Computed values

Calculations on Ga3AlBAs5 (space group R3m) with N12 yield a unit cell volume (hexagonal axes) of 619.9 Å³, a number of atoms in the cell of 30 and a volume per atom of 20.66 Å³.
Calculations on inverse spinel magnesium orthostannate (space group Imma) with rigid-ion Morse (force field) yield a unit cell volume of 325.7 Å³ and a number of atoms in the cell of 28.
With r2SCAN+rVV10, we obtain for orthorhombic Al$_{2}$SnGeS$_{6}$ (space group Fdd2) a conventional cell volume of 3750 Å³ and a number of formula units Z of 16.
Calculations on orthorhombic IrCr$_{2}$BiO$_{8}$ (space group Cmmm) with r2SCAN (remark: doubtful) yield a unit cell volume (24 atoms) of 264.7 Å³.
With SCAN+rVV10, we obtain for tetragonal Ba$_{4}$CaO$_{5}$ (space group I4/m) a unit cell volume (20 atoms) of 389.9 Å³.
Calculations on orthorhombic Y$_{2}$Fe$_{2}$In (space group Cmmm) with HSE06 yield a conventional cell volume (Z = 2) of 206.7 Å³.
With SevenNet-l3i5 (machine-learned potential), we obtain for κ-Fe$_{3}$AlC (space group Pm$\bar{3}$m) a conventional cell volume (Z = 1) of 52.93 Å³.
With r2SCAN+U, we obtain for orthorhombic GeVO$_{4}$ (space group Cmmm) a conventional cell volume (12 atoms) of 114.6 Å³ and a volume per atom of 9.550 Å³.
Calculations on orthorhombic Y$_{2}$Au$_{3}$Si (space group Pmm2) with r2SCAN yield a unit-cell volume (Z = 1) of 125.7 Å³ and a volume per atom of 20.95 Å³.
Calculations on monoclinic W$_{3}$Ge$_{2}$Si$_{4}$ (space group Cm) with PBE yield a cell volume of 256.6 Å³ and a number of formula units Z of 2.
Calculations on tetragonal Cd$_{4}$MnS$_{4}$Se (space group I$\bar{4}$) with PBEsol yield a volume of the conventional unit cell (Z = 2) of 487.7 Å³.
With PBEsol, we obtain for tetragonal Co$_{4}$PtAl$_{5}$ (space group P4/mmm) a volume of the unit cell (Z = 1) of 118.7 Å³ and a volume per atom of 11.87 Å³.